{"compound": "monoclinic Sc2Se3", "space_group": "C2/m", "method": "GAM", "m_h* (harmonic average over directions) [mₑ]": 0.800, "polycrystalline shear modulus in the Voigt-Reuss-Hill approximation [GPa]": 23.50, "VRH Young's modulus [GPa]": 60.70, "polycrystalline Poisson's ratio ν (Hill average)": 0.291, "aggregate compressional wave velocity V_P [km/s]": 4.344}